Formula & Symmetry & Method & Remark & Result \\
\hline
tetragonal Fe3B & I-4 & r²SCAN & - & total magnetic moment per formula unit 7.29 μB \\
TiAl2GaO6 & R3 & GGA-PBEsol & another spin order may be lower & total spin moment per formula unit 1.0 μB \\
AgMn2GaSe4 & I-42m & GGA-PBEsol & not the ground state & total spin moment per formula unit 9.99 μB \\
orthorhombic Ta₄SiTe₄ & Pbam & r²SCAN & - & net magnetic moment 0.00 μB/formula unit \\
tetragonal MgGeAs₂ & I4̄2d & r²SCAN+rVV10 & - & magnetic moment per formula unit 0.00 μB \\
tetragonal OsRuTiGe & P4/nmm & r²SCAN & - & total magnetic moment 0.00 μB/formula unit \\
tetragonal Pt₂FeSb & I4/mmm & HSE & doubtful: it relaxed to a cell whose proportions differ from the given one's by over 8%; another spin order may be lower & magnetic moment 4.05 μB per formula unit \\
hexagonal VWS₄ & P6̄m2 & PBE+D3(BJ) & another spin order may be lower & total magnetic moment per formula unit 0.74 μB \\
tetragonal FeSbAsS & P4/nmm & GGA-PBE & another spin order may be lower & total spin moment per formula unit 1.9 μB \\
monoclinic InLu₄Te₃ & P2/c & GGA-PBEsol & - & magnetic moment per formula unit 0.00 μB \\
Ti3P2Se & P63/mmc & r²SCAN & - & net magnetic moment 0.00 μB per formula unit \\
trigonal InTlLiF₆ & P312 & r²SCAN & - & total spin moment per formula unit 0.00 μB \\